Crystal, Symmetry, Method, Remark, Result
Co3Ni7, C2/m, r²SCAN, -, unit cell volume (20 atoms) 212.0 Å³
triclinic SnCsSe₃, "P-1, #2", r2SCAN+rVV10, -, unit cell volume 337.8 Å³; number of formula units Z 2
orthorhombic NpInO₄, "Cmmm, #65", r2SCAN+U, -, unit cell volume 165.0 Å³; number of formula units Z 2
monoclinic MoBr₂Cl, "C2/c, #15", r2SCAN+U+rVV10, -, unit cell volume 407.7 Å³; number of atoms in the cell 16
TiTa2C3, P-3m1, GGA-PBEsol, -, unit cell volume (6 atoms) 63.84 Å³
monoclinic MoLuBO₆, "P2₁, #4", r2SCAN+rVV10, -, unit cell volume (Z = 2) 199.3 Å³; volume per atom 11.07 Å³
tetragonal GaZnPdPt, "P4mm, #99", GGA-PBEsol, -, unit cell volume 56.51 Å³; number of atoms in the cell 4
Li2SOH2, Pmn21, GGA-PBEsol, -, unit cell volume 128.4 Å³; number of atoms in the cell 12; volume per atom 10.70 Å³
orthorhombic Ga₂InNAs₂, "Imm2, #44", PET-MAD-S 1.6 (machine-learned potential), -, unit cell volume 240.7 Å³; number of formula units Z 2; volume per atom 20.06 Å³
orthorhombic gallium oxide, "Pnma, #62", HSE, doubtful: a label or description may not fit the structure that was computed, unit cell volume (20 atoms) 245.2 Å³; volume per atom 12.26 Å³
cubic PbNiCu₂, "Fm-3m, #225", GGA-PBEsol, -, unit cell volume 227.9 Å³; number of atoms in the cell 16
ZrSiS4, R-3m, GGA-PBEsol, -, unit cell volume (hexagonal axes) 309.5 Å³; number of formula units Z 3
SrRhPdP2, I-4m2, MACE-MPA-0 (machine-learned potential), -, unit cell volume (10 atoms) 174.2 Å³; volume per atom 17.42 Å³
tetragonal FeMnLa₂Si₂, "P-4m2, #115", SevenNet-l3i5 (machine-learned potential), -, unit cell volume 119.0 Å³; number of formula units Z 1
triclinic AuNb₅, "P-1, #2", SevenNet-0 (machine-learned potential), doubtful: it relaxed to a cell whose proportions differ from the given one's by over 8%, unit cell volume 110.0 Å³; number of atoms in the cell 6
trigonal NiCdTeO₆, "P-31c, #163", r2SCAN+U, -, unit cell volume 209.7 Å³; number of atoms in the cell 18
rhombohedral Zr₃K₂H₁₄, "R-3m, #166", GGA-PBE, -, unit cell volume (hexagonal axes) 692.6 Å³; number of formula units Z 3; volume per atom 12.15 Å³
cubic Mg₂NaKH₆, "Fm-3m, #225", r2SCAN+rVV10, -, unit cell volume 474.0 Å³; number of formula units Z 4; volume per atom 11.85 Å³
orthorhombic InCuSTe, "I2₁2₁2₁, #24", GGA-PBEsol, -, unit cell volume 399.2 Å³; number of atoms in the cell 16; volume per atom 24.95 Å³
cubic PdOsAs, "F-43m, #216", PET-OMat-S (machine-learned potential), -, unit cell volume (12 atoms) 195.9 Å³
cubic AlFe₂Mo, "Fm-3m, #225", PET-OMat-S (machine-learned potential), not the ground state, unit cell volume (16 atoms) 199.5 Å³
monoclinic Y₈Si, "C2/m, #12", r²SCAN, -, unit cell volume 1125 Å³; number of atoms in the cell 36
wurtzite cadmium oxide, -, MACE-MPA-0 (machine-learned potential), -, unit cell volume 68.14 Å³; number of atoms in the cell 4
Ga4PAs2Sb, P-4m2, LDA, -, unit cell volume 183.8 Å³; number of atoms in the cell 8